DFT results

orthorhombic La$_2$MgRh$_2$ [Immm] was studied in r²SCAN, where its density of states at the Fermi level equals 0.73 per eV per atom.
orthorhombic Ni$_6$IrZn$_5$ [Immm] was studied in r²SCAN, where its density of states at the Fermi level equals 0.63 per eV per atom.
tetragonal YNiRuSi$_2$ [I$\bar{4}$m2] was studied in r²SCAN, where its density of states at the Fermi level equals 0.47 per eV per atom.
Zr6Sn2C [Fm-3m] was studied in r²SCAN, where its density of states at the Fermi level equals 0.35 per eV per atom.
Within r²SCAN, hexagonal Zr$_2$Ti$_2$GaC$_3$ [P6$_3$/mmc] is found to have a density of states at the Fermi level of 0.20 per eV per atom.
Within r2SCAN+rVV10, La6Sb5S [C2/m] is found to have a density of states at the Fermi level of 0.23 per eV per atom.
Within r²SCAN, tetragonal ZrAuIn$_2$ [P4/mmm] is found to have a density of states at the Fermi level of 0.39 per eV per atom.
Within r²SCAN, hexagonal Rh$_2$Al$_5$ [P6$_3$/mmc] is found to have a density of states at the Fermi level of 0.085 per eV per atom.
orthorhombic Y$_3$Cu$_2$Ga$_9$ [Immm] was studied in r²SCAN, where its density of states at the Fermi level equals 0.37 per eV per atom.
Within r²SCAN, orthorhombic LaScCo$_{10}$ [Pmmm] is found to have a density of states at the Fermi level of 0.78 per eV per atom.
tetragonal VPt$_{12}$Al$_3$ [P4/mmm] was studied in r²SCAN, where its density of states at the Fermi level equals 0.63 per eV per atom.
Within r2SCAN+rVV10, monoclinic NaAg$_2$PtBr$_8$ [P2/m] is found to have a density of states at the Fermi level of 0.37 per eV per atom.
LiLa2Ge4Si2 [Cmmm] was studied in r²SCAN, where its density of states at the Fermi level equals 0.27 per eV per atom.
orthorhombic CrFeRu$_2$ [Amm2] was studied in r²SCAN, where its density of states at the Fermi level equals 0.94 per eV per atom.
Within r2SCAN+rVV10, rhombohedral La$_8$SnBi$_4$Te$_3$ [R$\bar{3}$m] is found to have a density of states at the Fermi level of 0.33 per eV per atom.
Within r²SCAN, rhombohedral Hf$_3$Pt$_4$ [R$\bar{3}$] is found to have a density of states at the Fermi level of 0.48 per eV per atom.